Computed values

With DFT (r2SCAN), we obtain for Ga2AlNSb2 (space group Imm2) a softest optical mode frequency at q = 0 (negative if unstable) of 50.73 1/cm.